Calculated properties

At the r2SCAN+U level, rhombohedral Ti₃V₂W(PO₄)₆ in R3 shows a magnetisation of 0.10 T.
At the DFT (r2SCAN) level, tetragonal AcNiC₂ in P4/nmm shows a density of 8.90 g/cm³, an energy above competing phases of 257 meV/atom, a cohesive energy of 5.83 eV/atom and a states at Fermi level of 0.31 per eV per atom.
According to DFT (r2SCAN), NASICON-type rubidium zirconium phosphate has a highest phonon frequency of 1220 cm-1, a mean phonon frequency of 470 cm-1, a Debye temperature of the mean phonon frequency of 901 K, a widest phonon gap of 352 cm-1, a zero point energy of 87.3 meV/atom and an isochoric specific heat at 298 K of 0.543 J/(g K).
According to r2SCAN+rVV10, the monoclinic Ni₃Sn₄(20-1)/orthorhombic MgTe₂O₅(010) interface (remark: this method failed a lab check: work of separation) has a work of separation of 0.635 J/m².
At the r2SCAN+rVV10 with HSE06 band edges level, hydrogen at an interstitial site (Hᵢ) in monoclinic MgZnSe₂ in Cm (in the growth that favours it most) shows a formation energy with Fermi level in mid gap of 2.01 eV.
According to r2SCAN + spin-orbit coupling, holes in RhF3 in R-3c (remark: The undoped crystal's own electrons and holes change the coefficient by 10 μV/K or more up to 10¹⁸ per cm³ at 900 K, and the second set's often at heavier doping and lower temperature too. Those values hang on the gap, and on giving electrons and holes the same relaxation time. r2SCAN usually makes a gap too narrow. HSE06 gives these bands a gap of 3.12 eV) has a highest power factor over relaxation time (300 K) of 10 ×10¹⁰ W/(m K² s), a highest power factor over relaxation time (600 K) of 20 ×10¹⁰ W/(m K² s) and a highest power factor over relaxation time (900 K) of 22 ×10¹⁰ W/(m K² s).
According to hybrid DFT (HSE06), tetragonal MgAlIn₂ in I-4m2 (+3% biaxial strain in the (001) plane) (remark: doubtful) has an energy relative to the unstrained cell of 12.30 meV/atom.
According to DFT (r2SCAN), tetragonal HfTa₂Si₂ in P4/mbm has a volume of 16.2 Å³/atom.
At the r2SCAN with HSE06 band edges level, nickel on the indium site (NiIn) in cubic calcium indate in Fd-3m (in the growth that favours it most) shows a formation energy with Fermi level in mid gap of 0.92 eV.
According to hybrid DFT (HSE06), Cs5SbS4F2 in Amm2 has a calculated least direct gap of 3.37 eV, a calculated band gap with spin-orbit coupling of 3.37 eV and a calculated least direct gap with spin-orbit coupling of 3.37 eV.
At the HSE06+D3(BJ) level, 3R-MoS2 in R3m shows a calculated band gap of 1.24 eV.
At the r2SCAN+rVV10 level, rhombohedral C₂₁H₃₀AgF₆Sb in R3 shows a calculated band gap of 3.79 eV.
At the DFT-LDA level, a sheet of SnGeS3 shows a calculated band gap of 2.03 eV.
At the r2SCAN+U level, monoclinic Na₂Mn(SO₄)₂(11-1) in C2/c (terminated by a half layer of O, with MnO₃ beneath, from the bulk band edges) shows a surface ionization energy of 7.08 eV.
At the r2SCAN+rVV10 level, NaAgGaCl5 in C2/c shows an electron mass (along b) of 0.45 m_e, an electron mass (at 6° from the normal to the bc plane) of 0.51 m_e and an electron mass (at 6° from c) of 0.55 m_e.
At the r2SCAN+rVV10 level, orthorhombic BaPaS₃ in Pnma shows a band centre from the valence band top (filled shells, S 3p) of -3.47 eV.
According to r2SCAN + spin-orbit coupling, alpha-PtO2 in P-3m1 has a undoped Seebeck coefficient (a, 900 K) of -360 μV/K and a undoped Seebeck coefficient (c, 900 K) of -792 μV/K.
According to r2SCAN+U, tetragonal Mg₃₀FeAlO₃₂ in P4/mmm has a site moments (Fe) of 2.66 μB.
According to hybrid DFT (HSE06), half-Heusler TaCoSn(110) (TaCoSn-terminated, with TaCoSn beneath, from the bulk band edges) has a surface ionization energy of 5.15 eV.
At the hybrid DFT (HSE06) level, a neutral manganese vacancy (VMn) (9-fold site) in triclinic Ca₂Mn₂O₂SSe in P1 (32-atom cell) shows a calculated widest gap near the Fermi level of 1.368 eV, a calculated gap between filled and empty levels of 1.127 eV, a net spin moment of the cell of 3 μB and a largest spin moment on one atom of 4.133 μB.
At the hybrid DFT (HSE06) level, hexagonal MgAuP in P6₃/mmc (at 8 GPa) shows a calculated band gap of 0.00 eV.
At the DFT (r2SCAN) level, cubic Ti₃Ge in Pm-3m shows a volume of 16.0 Å³/atom.
At the r2SCAN+U level, Co2V2O5(SeO3)2 in P21/m shows a field gradient Vzz (Co) of 9.23 ×10²¹ V/m², a field gradient's asymmetry (Co) of 0.61, a quadrupole coupling size (Co) of 93.7 MHz, a highest NQR line (Co) of 19.3 MHz, a field gradient Vzz (V) of 3.75 ×10²¹ V/m² and a field gradient's asymmetry (V) of 0.99.
According to DFT (r2SCAN), cubic perovskite potassium magnesium hydride has a nearest neighbours (Mg–H) of 2.00 Å and a nearest neighbours (K–H) of 2.82 Å.